Calculated properties

We ran r²SCAN on Y5Zn3 [P4/mmm, tetragonal] and found that its E_hull is 20 meV atom⁻¹, its cohesive energy per atom is 3.41 eV per atom, its DOS at EF is 0.78 per eV per atom, its γ_bare is 14.72 mJ/(mol K²) and its ρ_calc is 5.23 g/cm³.

We ran r²SCAN on Y3O [P6322, hexagonal] and found that its E_hull is 94 meV atom⁻¹, its cohesive energy per atom is 5.32 eV per atom, its DOS at EF is 0.86 per eV per atom, its γ_bare is 8.12 mJ/(mol K²) and its ρ_calc is 5.02 g/cm³.

We ran r2SCAN+rVV10 on HgH [Fddd, orthorhombic] and found that its E_hull is 91 meV atom⁻¹, its cohesive energy per atom is 1.45 eV per atom, its DOS at EF is 0.07 per eV per atom, its γ_bare is 0.20 ×10⁻⁴ k_B/K per atom, its ρ_calc is 8.28 g/cm³ and its formation energy with SOC is 0.113 eV per atom.

We ran r²SCAN on LiGdSn [P63mc] and found that its E_hull is 0.0 meV atom⁻¹, its cohesive energy per atom is 3.68 eV per atom, its DOS at EF is 0.13 per eV per atom, its γ_bare is 0.93 mJ/(mol K²), its ρ_calc is 6.58 g/cm³ and its formation energy with SOC is -0.729 eV per atom.

When Ga2SnBi [P21/m, monoclinic] is calculated with r2SCAN+rVV10, the E_hull is 123 meV atom⁻¹, the cohesive energy per atom is 2.90 eV per atom, the DOS at EF is 0.43 per eV per atom, the γ_bare is 4.00 mJ/(mol K²), the ρ_calc is 7.79 g/cm³ and the formation energy with SOC is 0.126 eV per atom.

We ran r²SCAN on MnPt3Al2 [Imma, orthorhombic] and found that its E_hull is 38 meV atom⁻¹, its cohesive energy per atom is 5.53 eV per atom, its DOS at EF is 0.30 per eV per atom, its γ_bare is 4.26 mJ/(mol K²), its ρ_calc is 13.3 g/cm³ and its formation energy with SOC is -0.929 eV per atom.

When Ca8IrSn2 [C2/m, monoclinic] is calculated with r²SCAN, the E_hull is 53 meV atom⁻¹, the cohesive energy per atom is 3.25 eV per atom, the DOS at EF is 0.47 per eV per atom, the γ_bare is 12.3 mJ/(mol K²), the ρ_calc is 3.71 g/cm³ and the formation energy with SOC is -0.486 eV per atom.

We ran r²SCAN on Ti2PdCu [P4/mmm] and found that its E_hull is 72 meV atom⁻¹, its cohesive energy per atom is 4.65 eV per atom, its DOS at EF is 0.78 per eV per atom, its γ_bare is 7.36 mJ/(mol K²) and its ρ_calc is 7.46 g/cm³.